Task: estimate the r2SCAN meta-GGA result for Pb2Bi2Se5 (P-3m1).
Answer: λ (r2SCAN, electron doping of 0.05 e/atom) 0.45, logarithmic average phonon frequency ω$_{log}$ at a doping of 0.05 electrons per atom in r2SCAN 6.9 meV, superconducting T$_{c}$ from an anisotropic r2SCAN calculation with 0.05 extra electrons/atom 0.5 K and r2SCAN superconducting transition temperature at a doping of 0.05 electrons per atom 0.5 K